First-principles data

InAl2N3 (indium aluminum nitride) (Cmc21, orthorhombic)
functional: r2SCAN meta-GGA
effective LO phonon energy ħω_LO: 89 meV

NdIrGe2 (neodymium iridium germanide) (Immm, orthorhombic)
functional: r2SCAN meta-GGA
density of states at the Fermi level with spin-orbit coupling: 0.35 per eV per atom

InI2F (Immm, orthorhombic)
functional: r²SCAN+rVV10
energy above the hull (EAH): 22 meV per atom
crystal binding energy relative to isolated atoms: 2.94 eV per atom
theoretical density: 5.27 g/cm^3
ΔEf with SOC: -1.326 eV per atom

Zn2Si2AsP3 (C2)
functional: AMSET (on HSE06's bands)
μe in the photodiode: 575.3 cm²/(V s)
hole drift mobility in the photodiode: 505.8 cm²/(V s)

SrPdPtAl5 intermetallic (Imm2, orthorhombic)
functional: r2SCAN meta-GGA
magnitude of the Pd quadrupole coupling constant: 9.27 MHz
highest-frequency Pd NQR line: 2.78 MHz

MgZr2Be2 intermetallic (P4/mbm, tetragonal), (111)-oriented surface
functional: r2SCAN meta-GGA
E_vac − EF: 3.98 eV

WSBr4 (P-1, triclinic), under an applied pressure of 2 GPa
functional: HSE06+D3
first-shell Br bond distance (max.): 2.513 angstrom
relative volume variation: -18.67 %

rock-salt YSe (Fm-3m)
functional: r2SCAN meta-GGA
volume-normalized absorption cross section of a small nanosphere in water (400–700 nm): 56 μm²/μm³
volume-normalized absorption cross section of a small nanosphere in water (700–1350 nm): 4.0 μm²/μm³

La4Pd3Bi8 intermetallic (P-4m2, tetragonal)
functional: r²SCAN+rVV10
unscreened intraband plasma energy: 3.64 eV
lowest unscreened intraband plasma energy over electric-field directions: 1.46 eV
lowest bulk plasmon energy: 12.41 eV
solar absorptance αs (opaque): 41 %
luminous transmittance of a 10 nm thick film: 38 %
width of the hyperbolic frequency range: 0.00 eV

Sr4Ca8Mg (C2/m)
functional: r2SCAN meta-GGA
E_f: 0.02 eV per atom

SrMo2O4(PO4)2 (P21/c, monoclinic)
functional: r2SCAN meta-GGA
electron band mass: 12.00 m0

V3CrNi8 (Fmmm), double counting: fixed, bands: r2scan, kelvin: 600
functional: r²SCAN+DMFT at 600 K with a fixed double counting, paramagnetic
DMFT-calculated electronic gap of the paramagnet: 0.0 eV
DMFT mass enhancement: 1.35
Sommerfeld constant per formula unit calculated within DMFT: 29.5 mJ/(mol K²)
largest screened local moment along one axis from paramagnetic DMFT: 0.44 μ_B
largest single-axis instantaneous local moment from dynamical mean-field theory: 2.09 μ_B

Y2CrPt9 intermetallic (P4/mmm, tetragonal)
functional: r2SCAN meta-GGA
largest sphere-integrated spin magnetic moment: 3.19 μ_B

Y2Co2Al intermetallic (Immm, orthorhombic), (112)-oriented surface
functional: r2SCAN meta-GGA
E_surf: 1.33 J m⁻²

Au2IrWSe6 (gold iridium tungsten selenide) (P3, trigonal)
functional: r²SCAN+rVV10
net spin moment: 0.00 Bohr magnetons per atom

Mn2B2Si (Cmmm, orthorhombic)
functional: HSE06 hybrid DFT
atomic volume: 8.2 Å³ per atom

Y2MnGa8 (P4/mmm)
functional: r2SCAN meta-GGA
net spin moment: 0.00 Bohr magnetons per atom

RbCuTe3 (rubidium copper telluride) (C2/c, monoclinic), (001)-oriented surface, slab thickness = 11.5 Å
functional: optB88-vdW
remark: doubtful: it includes the strain energy of another functional's geometry
E_surf: 0.34 J m⁻²

Ba2Zn15Ga2 intermetallic (R-3m, rhombohedral)
functional: r2SCAN meta-GGA
N(EF): 0.17 per eV per atom

cubic AlP(110) on tetragonal CuInS2(110)
functional: r²SCAN+rVV10 with HSE06 band edges
ΔEv (AlP relative to CuInS2): -0.42 eV

Pb2O3 (lead oxide) (Cmcm, orthorhombic), p-type carriers
functional: r²SCAN + spin-orbit coupling
remark: The undoped crystal's own electrons and holes change the coefficient by 10 μV/K or more up to 10¹⁸ per cm³ at 900 K, and the second set's often at heavier doping and lower temperature too. Those values hang on the gap, and on giving electrons and holes the same relaxation time. r2SCAN usually makes a gap too narrow. HSE06 gives these bands a gap of 1.86 eV
Seebeck coefficient at 300 K and a carrier concentration of 1e+18 cm⁻³: 660 μV/K
Seebeck coefficient at 300 K and a carrier concentration of 1e+19 cm⁻³: 463 μV/K
Seebeck coefficient at 300 K and a carrier concentration of 1e+20 cm⁻³: 276 μV/K
Seebeck coefficient at 300 K and a carrier concentration of 1e+21 cm⁻³: 134 μV/K

Ba2PaN3 (C2/m)
functional: r2SCAN meta-GGA
energy above the hull (EAH): 0.0 meV per atom
crystal binding energy relative to isolated atoms: 5.43 eV per atom
theoretical density: 7.79 g/cm^3
ΔEf with SOC: -1.313 eV per atom

Nb3W intermetallic (Pm-3n, cubic), shear strain of +1.12% between the [001] and [110] directions
functional: r2SCAN meta-GGA
electronic DOS in a window of about ±0.2 eV centered on the Fermi energy: 1.183 states/eV per atom
strain energy: -0.153 meV per atom
shear stress: -0.121 GPa

Yb5Cu2Cd (I4/mcm)
functional: r2SCAN meta-GGA
E_f: -0.24 eV per atom

hexagonal BaNiO3(10-10) on trigonal CaMg2Sb2(10-11)
functional: r²SCAN+rVV10 with HSE06 band edges
ΔEv (BaNiO3 relative to CaMg2Sb2): -2.94 eV
ΔEc (BaNiO3 relative to CaMg2Sb2): -0.92 eV

TlPuH2Br8 (P-1, triclinic)
functional: r²SCAN+rVV10
magnitude of ms(Pu) with SOC: 3.27 μ_B

Imm2 Cu2SnTe3(010) on R-3m CaCN2(01-12)
functional: r²SCAN+rVV10 with HSE06 band edges
remark: this method failed a lab check: a barrier's change between two metals on one substrate
electron barrier height: 3.53 eV
hole barrier height: 1.32 eV

PmSmTb2N4 (promethium samarium terbium nitride) (P2/m, monoclinic)
functional: r2SCAN meta-GGA
minimum terbium–nitrogen bond distance d_min: 2.48 angstrom
minimum samarium–nitrogen bond distance d_min: 2.52 angstrom
minimum promethium–nitrogen bond distance d_min: 2.53 angstrom

ZnPS3 on PtSe2
functional: r²SCAN+rVV10 with HSE06 band edges
remark: this method failed a lab check: barrier for holes
ΔEv (PtSe2 relative to ZnPS3): 0.979 eV

diamond-cubic Ge (Fd-3m, cubic), Bi_{Ge}–O_{i}
functional: HSE06 hybrid DFT
remark: the host may rearrange around Bi_Ge–O_i(-1)
Eb (positive if bound) for Bi_{Ge}^{•} + O_{i}^{×} + 2 e⁻ ⇌ (Bi_{Ge}-O_{i})′: 0.00 eV

Sc2MnFe2 (Pmmn)
functional: r²SCAN + spin-orbit coupling
Sc orbital moment for magnetization along the b axis: -0.002 μ_B

Nb2V2Pt (Pm), Pm order with 55% unlike pairs
functional: GGA-PBEsol
E_f: -0.17 eV per atom